Task: estimate the r²SCAN+rVV10 result for ErOI (P4/ncc, no. 130).
Answer: conventional cell volume (Z = 20) 1454 Å³

Q: What does HSE give for BaZnS$_2$ (R-3m, no. 166)?
A: The volume of the conventional unit cell (hexagonal axes, Z = 3) is 444.0 Å³.

Task: estimate the rev-vdW-DF2 result for SnSi$_4$C$_2$Ge$_3$ (R3m, no. 160).
Answer: unit-cell volume (hexagonal axes) 517.9 Å³ and number of formula units Z 3

Q: What does r²SCAN give for TiMoGe (P4/nmm)?
A: The unit cell volume is 95.82 Å³ and the number of atoms in the cell is 6.

Q: What does r²SCAN give for Hf$_3$Pd$_2$CuZn$_3$ (P-62m, no. 189)?
A: The unit cell volume is 148.4 Å³ and the number of atoms in the cell is 9.

Task: estimate the r²SCAN result for Cs$_2$Nb$_2$B$_2$O$_9$ (Cm, no. 8).
Answer: volume of the conventional unit cell 484.5 Å³, number of atoms in the cell 30 and volume per atom 16.15 Å³

Task: estimate the optB88-vdW result for mercury(II) iodide (R-3m, no. 166).
Answer: unit cell volume (hexagonal axes, 18 atoms) 687.6 Å³

Task: estimate the PET-MAD-S 1.6 (machine-learned potential) result for Al$_3$P$_2$As (P3m1, no. 156).
Answer: cell volume V 127.8 Å³ and number of atoms in the cell 6

Q: What does GGA-PBEsol give for L10 titanium aluminide?
A: The unit-cell volume is 31.55 Å³, the number of formula units Z is 1 and the volume per atom is 15.78 Å³.

Task: estimate the MACE-MPA-0 (machine-learned potential) result for CoSn (C2/m, no. 12).
Answer: volume of the conventional unit cell 261.9 Å³ and number of formula units Z 8

Q: What does GGA-PBEsol give for ZnSnN2 (R3m)?
A: The unit cell volume (hexagonal axes, 12 atoms) is 162.4 Å³ and the volume per atom is 13.53 Å³.

Task: estimate the PBEsol+D3 result for antimony sulfide (C2/m, no. 12).
Answer: volume of the conventional unit cell 230.1 Å³ and number of formula units Z 2

Task: estimate the PET-OMat-S (machine-learned potential) result for Ni$_6$Zn$_8$Ga (R-3, no. 148).
Answer: unit cell volume (hexagonal axes, 45 atoms) 630.6 Å³

Q: What does r²SCAN give for Nb3Ni2Si (Fd-3m)?
A: The conventional cell volume (96 atoms) is 1387 Å³.

Q: What does HSE give for CsBeF$_3$ (Pnma, no. 62)?
A: The unit cell volume (Z = 4) is 383.2 Å³.

Q: What does GFN1-xTB (tight binding) give for wurtzite BP (P63mc)?
A: The unit cell volume is 47.93 Å³, the number of formula units Z is 2 and the volume per atom is 11.98 Å³.

Q: What does MACE-MPA-0 (machine-learned potential) give for ZnHgSSe (Cc, no. 9)?
A: The volume of the unit cell is 401.4 Å³ and the number of formula units Z is 4.

Q: What does GGA-PBE give for Zr$_3$NbN$_4$ (Pm-3m, no. 221)?
A: The unit cell volume (8 atoms) is 94.30 Å³ and the volume per atom is 11.79 Å³.

Task: estimate the r²SCAN result for Cu$_3$Cl$_4$ (P2$_1$/c, no. 14).
Answer: unit cell volume 290.4 Å³ and number of formula units Z 2

Q: What does r²SCAN give for AgBi$_3$O$_6$ (P2/m, no. 10)?
A: The cell volume is 153.1 Å³, the number of formula units Z is 1 and the volume per atom is 15.31 Å³.

Q: What does r²SCAN give for SrV$_{10}$O$_{15}$ (Cmce, no. 64) (remark: doubtful)?
A: The volume of the conventional unit cell (Z = 4) is 1065 Å³.

Task: estimate the r²SCAN result for SrPt (P6$_3$/mmc, no. 194).
Answer: volume of the conventional unit cell (Z = 2) 110.2 Å³

Q: What does HSE give for Ta4CrW3N4 (I4mm)?
A: The cell volume (Z = 2) is 287.6 Å³.

Task: estimate the MACE-MPA-0 (machine-learned potential) result for Pb2SSe (R-3m).
Answer: conventional cell volume (hexagonal axes, 12 atoms) 344.6 Å³ and volume per atom 28.72 Å³